First-principles data

Zn5Y4Ca [P4/mmm, No. 123] | DFT-r2SCAN | second-order elastic constant C11: 92.1 GPa | second-order elastic constant C12: 39.8 GPa | second-order elastic constant C13: 41.8 GPa | second-order elastic constant C33: 91.2 GPa | second-order elastic constant C44: 45.4 GPa | second-order elastic constant C66: 46.2 GPa
SrIrF6·2H2O [P21/c, No. 14] | DFT-r2SCAN | second-order elastic constant C44: 18.8 GPa | second-order elastic constant C55: 13.5 GPa | second-order elastic constant C66: 9.4 GPa | second-order elastic constant C15: 0.0 GPa | second-order elastic constant C25: -1.2 GPa | second-order elastic constant C35: 5.8 GPa